Calculated properties

[r2SCAN] Hf2AsN2 (space group P-3m1): modulus of rigidity = 50 GPa, Young modulus = 135 GPa
[r2SCAN] Ca3Au8Sn (space group R3m): modulus of rigidity = 21.0 GPa, Young modulus = 58.5 GPa, ν = 0.39, D_calc = 12 g/cm³, modulus of hydrostatic compression = 90.9 GPa, universal anisotropy factor AU = 0.63
[r²SCAN+rVV10] magnesium zinc selenide (MgZn₃Se₄) (space group I4̄2m, #121): modulus of rigidity = 25 GPa, Young modulus = 67 GPa
[r2SCAN] tantalum niobium beryllium boride (TaNb₃Be₄B₄) (space group P6̄m2, #187): modulus of rigidity = 225 GPa, Young modulus = 514 GPa
[r²SCAN+rVV10] Hf2AsTe2 (space group R-3m): modulus of rigidity = 28.3 GPa, Young modulus = 69.6 GPa, ν = 0.23, D_calc = 8.85 g/cm³, modulus of hydrostatic compression = 38.5 GPa, universal anisotropy factor AU = 1.8
[r2SCAN] LaNi4ZnGa2 (space group R-3m): modulus of rigidity = 32.3 GPa, Young modulus = 88.8 GPa, ν = 0.37, D_calc = 8.05 g/cm³, modulus of hydrostatic compression = 117 GPa, universal anisotropy factor AU = 1.6
[r2SCAN] lanthanum gadolinium oxide (La₁₃Gd₃O₂₄) (space group P1, #1): modulus of rigidity = 44.6 GPa, Young modulus = 119 GPa, ν = 0.34, D_calc = 6.18 g/cm³, modulus of hydrostatic compression = 123 GPa, universal anisotropy factor AU = 0.18
[r2SCAN] Sc-Pt-Ag-Zn compound Sc₄Pt₂AgZn (space group R3̄m, #166): modulus of rigidity = 42.7 GPa, Young modulus = 114 GPa, ν = 0.34, D_calc = 8.44 g/cm³, modulus of hydrostatic compression = 118 GPa, universal anisotropy factor AU = 0.39
[r²SCAN+rVV10] C₁₂H₁₆CoN₆O₂S₂ (space group P1̄, #2): modulus of rigidity = 6.0 GPa, Young modulus = 15.8 GPa, ν = 0.31, D_calc = 1.64 g/cm³, modulus of hydrostatic compression = 13.4 GPa, universal anisotropy factor AU = 4.5
[r2SCAN] Nb4VRh5 (space group P4/mmm): modulus of rigidity = 87.9 GPa, Young modulus = 235 GPa, ν = 0.34, D_calc = 10.2 g/cm³, modulus of hydrostatic compression = 237 GPa, universal anisotropy factor AU = 1.2
[r2SCAN] Ca-La-Mg compound CaLa₃Mg (space group C2/m, #12): modulus of rigidity = 13.2 GPa, Young modulus = 33.2 GPa, ν = 0.26, D_calc = 4.45 g/cm³, modulus of hydrostatic compression = 22.5 GPa, universal anisotropy factor AU = 1.4
[r2SCAN] W-Pd-Zn compound WPd₉Zn₂ (space group P4/mmm, #123): modulus of rigidity = 67.3 GPa, Young modulus = 180 GPa, ν = 0.34, D_calc = 12 g/cm³, modulus of hydrostatic compression = 184 GPa, universal anisotropy factor AU = 0.89
[r2SCAN] Ba3Au2Ge4 (space group C2/m): modulus of rigidity = 29.8 GPa, Young modulus = 75.1 GPa, ν = 0.26, D_calc = 7.16 g/cm³, modulus of hydrostatic compression = 51.3 GPa, universal anisotropy factor AU = 0.13
[r2SCAN] BaSeO₄ (barium selenate) (space group I4₁/a, #88): modulus of rigidity = 23.9 GPa, Young modulus = 64.0 GPa, ν = 0.34, D_calc = 4.88 g/cm³, modulus of hydrostatic compression = 66.2 GPa, universal anisotropy factor AU = 1.4
[r2SCAN] magnesium silicide (MgSi₂) (space group R3̄m, #166): modulus of rigidity = 41.2 GPa, Young modulus = 103 GPa, ν = 0.26, D_calc = 2.33 g/cm³, modulus of hydrostatic compression = 69.4 GPa, universal anisotropy factor AU = 0.61
[r²SCAN+rVV10] Heusler AlNi₂Sc: modulus of rigidity = 70 GPa, Young modulus = 181 GPa
[r²SCAN+U] cobalt tin oxide (CoSn₂O₅) (space group Cmcm, #63): modulus of rigidity = 62.3 GPa, Young modulus = 166 GPa
[r²SCAN+U] KVO(PO4) (space group P212121): modulus of rigidity = 21.7 GPa, Young modulus = 55.0 GPa, ν = 0.27, D_calc = 2.85 g/cm³, modulus of hydrostatic compression = 39.2 GPa, universal anisotropy factor AU = 0.53
[r2SCAN] thallium copper oxide (TlCu₂O₂) (space group Imma, #74): modulus of rigidity = 11.7 GPa, Young modulus = 32.9 GPa, ν = 0.41, D_calc = 8.04 g/cm³, modulus of hydrostatic compression = 59.7 GPa, universal anisotropy factor AU = 8.0
[r2SCAN] Sc-Fe-Al compound Sc₄FeAl₃ (space group P4/mmm, #123): modulus of rigidity = 37 GPa, Young modulus = 97 GPa
[r²SCAN+U] graftonite-type ferrous phosphate: modulus of rigidity = 35.5 GPa, Young modulus = 93.9 GPa, ν = 0.32, D_calc = 3.92 g/cm³, modulus of hydrostatic compression = 85.9 GPa, universal anisotropy factor AU = 1.2 [measured: Fe3(PO4)2 (sarcopside, P21/c): density = 3.94 g/cm³ (calculated from X-ray cell)]
[r2SCAN] YZr2NiCu2Al3 (space group Amm2): modulus of rigidity = 60.7 GPa, Young modulus = 156 GPa, ν = 0.28, D_calc = 5.83 g/cm³, modulus of hydrostatic compression = 119 GPa, universal anisotropy factor AU = 0.93
[r²SCAN+rVV10] Ba-Pt-In compound Ba₂PtIn (space group Cm, #8): modulus of rigidity = 5.5 GPa, Young modulus = 14.9 GPa, ν = 0.36, D_calc = 5.96 g/cm³, modulus of hydrostatic compression = 12.1 GPa, universal anisotropy factor AU = 6.6
[r²SCAN+U] SrNi2V2O8 (space group I41cd): modulus of rigidity = 51.5 GPa, Young modulus = 132 GPa, ν = 0.28, D_calc = 4.67 g/cm³, modulus of hydrostatic compression = 99.0 GPa, universal anisotropy factor AU = 0.03